Simulation summary

Mg5Te4S [I-4m2], at 300 K; r²SCAN+rVV10; median mean free path Λ of thermal energy carriers: 86 nm; median speed of heat-carrying phonons: 1.9 km s⁻¹; thermal-conductivity-weighted median phonon lifetime: 44 ps
Sc₃N₂ [P-3m1]; PET-OMAD-S (machine-learned potential); incompressibility: 125 GPa
ScHf2Pt9 [P4/mmm]; r2SCAN; C11: 346 GPa; C12: 186 GPa; C13: 187 GPa; C33: 344 GPa; C44: 136 GPa; C66: 135 GPa
chromium(III) fluoride(01-12) surface [R-3c]; r²SCAN+U; surface ionization potential: 8.29 eV
Na5P3O10 [C2/c], electrons; r²SCAN + SOC; Seebeck coefficient α for a doping density of 1e+18/cm³ at 300 K: -408 μV K⁻¹; Seebeck coefficient α for a doping density of 1e+19/cm³ at 300 K: -217 μV K⁻¹; Seebeck coefficient α for a doping density of 1e+20/cm³ at 300 K: -71 μV K⁻¹
C₅₀H₄₈N₆S₂ [P-1]; r²SCAN+D3(BJ) (remark: doubtful: the cell isn't fully relaxed); incompressibility: 9 GPa
Cu2B2SeS3 [C2], electrons; r²SCAN + SOC; Seebeck coefficient α for a doping density of 1e+18/cm³ at 900 K: -605 μV K⁻¹; Seebeck coefficient α for a doping density of 1e+19/cm³ at 900 K: -409 μV K⁻¹; Seebeck coefficient α for a doping density of 1e+20/cm³ at 900 K: -230 μV K⁻¹; Seebeck coefficient α for a doping density of 1e+21/cm³ at 900 K: -98 μV K⁻¹
ordered Ge₀.₄₃₇₅Si₀.₅₆₂₅ [Pm], mobile holes (h⁺); HSE06 + SOC; (S²σ/τ)_max at T = 300 K: 8.3 ×10¹⁰ W/(m K² s); (S²σ/τ)_max at T = 600 K: 27 ×10¹⁰ W/(m K² s); (S²σ/τ)_max at T = 900 K: 48 ×10¹⁰ W/(m K² s)
KF₂ [C2]; r2SCAN; effective density of states at the valence band edge at 300 K: 1.2e+21 cm^-3; energy offset ΔE to the next same-spin valence band: 0.01 eV; depth of the opposite-spin valence-band top below the VBM: 0.09 eV
YScN₂ [R-3m], mobile holes (h⁺); HSE06 + SOC; Seebeck coefficient α for a doping density of 1e+18/cm³ at 300 K: 466 μV K⁻¹; Seebeck coefficient α for a doping density of 1e+19/cm³ at 300 K: 279 μV K⁻¹; Seebeck coefficient α for a doping density of 1e+20/cm³ at 300 K: 132 μV K⁻¹; Seebeck coefficient α for a doping density of 1e+21/cm³ at 300 K: 36 μV K⁻¹
LiBaClF₂ [Cmcm]; r2SCAN; formation enthalpy: -3.39 eV/atom
Ta2Ni on 3C-SiC(110); r2SCAN; areal energy density of the interface: 2.03 J/m²
W₃MoSe₄S₄ [P-6m2]; r²SCAN+rVV10; calculated min. direct gap: 0.99 eV; calculated band gap including spin-orbit coupling: 0.74 eV
C3N2H4I [C2/m], sheet, 2 layers; HSE06+D3; energy of cleavage: 0.24 J/m²
Sc₂Zr₂Ta₇C₉ [R-3m]; r2SCAN; modulus of elasticity in shear: 178 GPa; E-modulus: 434 GPa
AgInSiTe4 [I-4]; HSE06; calculated min. direct gap: 2.13 eV
CuZnGe [F-43m], on the lattice of AuZnGe; SevenNet-l3i5 (machine-learned potential); lowest Γ-point phonon frequency excluding acoustic modes (imaginary reported as negative): 83.27 cm-1
K₀.₅Ag₀.₅Ta₀.₇₅Nb₀.₂₅O₃/PbZrO₃ interface, coherently strained to (001)-oriented NdScO₃; a dielectric-dependent hybrid + SOC (remark: this method failed a lab check: barrier for electrons); conduction band discontinuity ΔEc (positive if higher in the second layer): 0.753 eV
TaVGa₂ [Amm2]; PBEsol; shear sound speed (polycrystalline): 2.260 km s⁻¹; Debye temperature from elastic constants: 306.4 K
Ta₂NbMo [Fm-3m]; r2SCAN; ħω_p: 8.36 eV; vF,rms: 6.64 ×10⁵ m/s; product of resistivity and mean free path: 4.96 ×10⁻¹⁶ Ω m²
CeAg2Ge2 [I4/mmm]; r2SCAN; Ag-site Vzz: -3.48 ×10²¹ V/m²; EFG asymmetry parameter η at the Ag site: 0.00; Ge-site Vzz: 6.38 ×10²¹ V/m²; EFG asymmetry parameter η at the Ge site: 0.00; absolute value of eQV_zz/h at the germanium nucleus: 30.2 MHz; highest Ge NQR frequency: 5.04 MHz
manganese(II) thiocyanate [C2/m]; r²SCAN+rVV10; mean Mn on-site force constant: 112 N/m; mean C on-site force constant: 765 N/m; mean N on-site force constant: 622 N/m; mean S on-site force constant: 226 N/m
rock-salt HfC [Fm-3m]; r²SCAN+rVV10; modulus of elasticity in shear: 198 GPa; E-modulus: 470 GPa [measured: shear modulus 179 GPa (ceramic, 298 K, self-bonded sintered compact), Young's modulus 424 GPa (rock salt)]
Ta (100)/monoclinic BiVO₄ (010); r²SCAN+rVV10 (remark: this method failed a lab check: work of separation); separation work: 3.40 J/m²
CuZnFe₄O₈ [R3m]; r²SCAN+U; calculated density: 5.37 g cm⁻³
MgCu₂Al [Fm-3m]; r2SCAN; Cu–Al nearest-neighbor distance: 2.62 Å; Mg–Cu nearest-neighbor distance: 2.62 Å
Sc₃S₄ [I4/mmm], +1.6% biaxial strain in the (100) plane; PBEsol; average volume per atom: 19.5 Å³ per atom
Cs2NaSbF6 [Fm-3m]; HSE06+BSE; ground-state direct-exciton binding energy: 1.587 eV; first bright exciton energy EX: 4.077 eV; threshold energy for strong absorption (10 per micrometer): 3.888 eV; reflectivity at 589 nm: 6.622 %; refractive index n (λ = 589 nm): 1.693
HfSi₂ (010)/orthorhombic BaTiO₃ (100); r²SCAN+rVV10 (remark: this method failed a lab check: work of separation); separation work: 2.28 J/m²
Rh₂PdIn₄ [I4/mmm]; r2SCAN; ε″ (interband, 0.5 eV): 47; ε″ (interband, 0.75 eV): 29; ε″ (interband, 1 eV): 16; ε″ (interband, 1.25 eV): 8.6; ε″ (interband, 1.5 eV): 6.8; ε″ (interband, 2 eV): 8.3
CoGa₂ [I4/mmm]; r2SCAN; 450 nm reflectance: 41 %; 550 nm reflectance: 48 %; 633 nm reflectance: 52 %; 650 nm reflectance: 53 %
As₅Se₈ [F-43m]; r²SCAN+rVV10; volume-specific absorption cross-section σ_abs/V of a small sphere in H₂O (400–700 nm): 5.9 μm²/μm³; volume-specific absorption cross-section σ_abs/V of a small sphere in H₂O (700–1350 nm): 2.3 μm²/μm³